First-principles data

GGA-PBE predicts that InAl2As2Sb (No. 119) has a volume of 28 A^3/atom.
GGA-PBEsol predicts that WC-type niobium nitride ((11-20) biaxial strain, ε∥ = +2%, ε⊥ = 0) has a lowest Γ-point phonon frequency excluding acoustic modes (imaginary reported as negative) of 486.2 cm⁻¹.
r²SCAN gives LiTiSi (No. 129) a calculated band gap of 0.0 eV.
GGA-PBE gives ZnCdHg2S4 (P-42m) a Voigt–Reuss–Hill shear modulus of 19.45 GPa, a Young's modulus (Voigt–Reuss–Hill average) of 52.29 GPa, a highest Γ-point phonon frequency of the simulation cell of 280.2 cm⁻¹, an E_mix (ref. CdHg3S4 and Zn3CdS4, both P-43m) of 6.414 meV per atom and a ν_VRH of 0.344.
r²SCAN predicts that CeNi4B (No. 191) has a density of 8.64 g/cm^3, an atomization energy per atom of 5.22 eV/atom and a total DOS at the Fermi energy of 0.79 per eV per atom.
r2SCAN+U predicts that Zn2FeO3 (Imm2) has a density of 5.39 g/cm^3 and an E_hull (compound itself excluded from the hull) of 41 meV per atom.
the Hubbard-I limit (on PBEsol, with multiplets scaled as the lanthanides' are) predicts that uranium nitride bromide (UNBr) (No. 129) has a f-ion oxidation state (Hubbard-I) of 4 and a Hubbard-I charge-transfer energy ΔCT (filled bands → f shell) of 1.9 eV.
r2SCAN+rVV10 gives KNa2AgBr4 (No. 119) a total magnetic moment per atom of 0.0 μ_B/atom.